Calculated properties

| Compound | Functional | Remark | Lattice thermal conductivity at 300 K [W/m·K] |
|---|---|---|---|
| a-Co0.65Cr0.23Hf0.12 | r2SCAN | a learned potential made the glass; this method failed its lab check | 0.71 |
| a-Fe0.71B0.22C0.07 | r2SCAN | a learned potential made the glass; this method failed its lab check | 0.90 |